Computed values

With PET-OMAD-S (machine-learned potential), we obtain for CuCsBr3 (C222_1) a cell volume of 1175 Å³ and a number of atoms in the cell of 40.

Calculations on CoFe8 (R-3) with r2SCAN meta-GGA yield a cell volume (hexagonal axes, 27 atoms) of 314.0 Å³ and a volume per atom of 11.63 Å³.

Calculations on C24H22Cu2I2N4 (P-1) with r²SCAN+rVV10 yield a cell volume of 555.7 Å³ and a number of atoms in the cell of 54.

Calculations on NiAs-type CrSb (P63/mmc) with DFT (PBE) yield a cell volume of 84.92 Å³ and a number of formula units Z of 2.

With revPBE+D3(BJ), we obtain for cubic CdTe (F-43m) a cell volume of 273.2 Å³ and a number of atoms in the cell of 8.

Calculations on Pd6Rb7Se12I (R3m) with HSE06 hybrid DFT yield a cell volume (hexagonal axes) of 2331 Å³ and a number of atoms in the cell of 78.

With DFT (PBEsol), we obtain for AlGa5P6 (P3m1) a cell volume (12 atoms) of 242.1 Å³.

With r2SCAN meta-GGA, we obtain for BaHfSb2 (R-3m) a cell volume (hexagonal axes, 12 atoms) of 387.4 Å³.

Calculations on K7Cs2Sb3 (P-3m1) with optB86b-vdW yield a cell volume of 459.0 Å³ and a number of atoms in the cell of 12.

With SCAN, we obtain for ordered In0.5Al0.5Sb (R3m) a cell volume (hexagonal axes) of 382.9 Å³ and a number of atoms in the cell of 12.

With r²SCAN+rVV10, we obtain for P15S2 (P-1) a cell volume of 692.6 Å³ and a number of atoms in the cell of 34.

With SevenNet-0 (machine-learned potential), we obtain for AuAg2Sn3 (P63/mmc) a cell volume of 285.6 Å³ and a number of atoms in the cell of 12.

With PET-OMat-S (machine-learned potential), we obtain for NiMoTi2 (P4/mmm) a cell volume of 58.98 Å³ and a number of atoms in the cell of 4.

With r2SCAN meta-GGA, we obtain for YbZr2H7 (I4mm) a cell volume (20 atoms) of 178.0 Å³.

With DFT-LDA, we obtain for VNb3O8 (C222) a cell volume (24 atoms) of 263.7 Å³.

With LAK, we obtain for BiTeCl (P6_3mc) a cell volume of 213.1 Å³ and a number of formula units Z of 2.